DFT results

HfTi$_{2}$IrAu$_{2}$Al$_{3}$ (Amm2, #38) by r2SCAN+SOC → cell volume V (Z = 2) 302.7 Å³, volume per atom 16.82 Å³
NbMoCr$_{2}$C$_{2}$ (P4mm, #99) by vdW-DF3-opt1 → cell volume V (Z = 1) 66.67 Å³
LaIn$_{2}$ (Cmmm, #65) by HSE06 → cell volume V (Z = 2) 168.1 Å³, volume per atom 28.02 Å³
MgGaP (P4/nmm, #129) by LDA → cell volume V 112.9 Å³, number of formula units Z 2, volume per atom 18.81 Å³
AlSnSbO$_{6}$ (P312, #149) by r2SCAN → cell volume V (Z = 1) 95.94 Å³, volume per atom 10.66 Å³
ErPdSb (F-43m, #216) by r2SCAN+rVV10 → cell volume V 273.4 Å³, number of formula units Z 4, volume per atom 22.78 Å³
Hg4As3P5 (P1) by PBEsol → cell volume V 293.1 Å³, number of formula units Z 1
LiMnAuAl (F-43m, #216) by r2SCAN → cell volume V 239.0 Å³, number of atoms in the cell 16, volume per atom 14.94 Å³
VNb2C2 (Immm) by HSEsol+SOC → cell volume V (10 atoms) 117.3 Å³, volume per atom 11.73 Å³
zinc-blende ZnSe (F-43m) by vdW-DF-cx → cell volume V 180.2 Å³, number of formula units Z 4
CaInO$_{2}$Cl (C2/m, #12) by PBEsol → cell volume V 359.7 Å³, number of atoms in the cell 20, volume per atom 17.98 Å³
PbAl$_{2}$ZrO$_{6}$ (P4/mmm, #123) by PBEsol → cell volume V 101.4 Å³, number of atoms in the cell 10
SrLi$_{2}$Y$_{3}$S$_{6}$ (C2/m, #12) by r2SCAN+SOC → cell volume V 527.6 Å³, number of atoms in the cell 24
BiSbS$_{2}$Te (P2/m, #10) by LDA → cell volume V (10 atoms) 262.4 Å³
SrCo$_{3}$O$_{6}$ (C222$_{1}$, #20) by r2SCAN+U → cell volume V 475.6 Å³, number of formula units Z 4, volume per atom 11.89 Å³
Sn (R-3) by AM05 → cell volume V (hexagonal axes) 741.8 Å³, number of atoms in the cell 24, volume per atom 30.91 Å³
K$_{3}$MnNp$_{2}$Te$_{6}$ (C2/m, #12) by r2SCAN+rVV10 → cell volume V 834.0 Å³, number of formula units Z 2, volume per atom 34.75 Å³
CsRaBiThO$_{6}$ (F-43m, #216) by r2SCAN → cell volume V 694.0 Å³, number of formula units Z 4, volume per atom 17.35 Å³
CsBa2NpO5 (Immm) by r2SCAN → cell volume V 362.7 Å³, number of formula units Z 2, volume per atom 20.15 Å³
ScBe (Pm-3m, #221) by r2SCAN → cell volume V 32.02 Å³, number of atoms in the cell 2
Na(C$_{2}$H$_{5}$O$_{2}$N)(NO$_{3}$) (Cc, #9) by r2SCAN → cell volume V 589.2 Å³, number of atoms in the cell 60, volume per atom 9.820 Å³
AcZnAsO (P4/nmm, #129) by PBEsol → cell volume V 157.4 Å³, number of formula units Z 2
ZnCdGeSiO$_{6}$ (Pc, #7) by PBEsol → cell volume V 187.0 Å³, number of atoms in the cell 20
Fr$_{3}$AuSn$_{4}$ (Imm2, #44) by r2SCAN → cell volume V (Z = 2) 746.9 Å³
RaSn$_{3}$S$_{4}$ (Pm, #6) by r2SCAN+rVV10 → cell volume V (8 atoms) 218.6 Å³
AgAl$_{7}$ (R-3m, #166) by PET-OMat-S (machine-learned potential) → cell volume V (hexagonal axes, 24 atoms) 397.6 Å³
W$_{4}$VRu (P4/mmm, #123) by optPBE-vdW → cell volume V 92.88 Å³, number of atoms in the cell 6
BeMg$_{3}$Se$_{4}$ (I-42m, #121) by PBEsol → cell volume V (16 atoms) 376.4 Å³
Ge$_{3}$Sn (P6$_{3}$mc, #186) by PBEsol → cell volume V 205.6 Å³, number of formula units Z 2
RbBa$_{2}$PCl$_{2}$ (P-6m2, #187) by LDA → cell volume V (6 atoms) 196.7 Å³
TaNb$_{7}$Mn$_{16}$Sn$_{8}$ (F-43m, #216) by r2SCAN → cell volume V 2158 Å³, number of formula units Z 4
LaNiSbO (P4/nmm, #129) by r2SCAN → cell volume V (Z = 2) 155.4 Å³, volume per atom 19.43 Å³